Simulation summary

We ran GFN1-xTB (tight binding) on Ga₃PO₇ (R3m) and found that its volume of the unit cell (hexagonal axes) is 390.7 Å³ and its number of formula units Z is 3.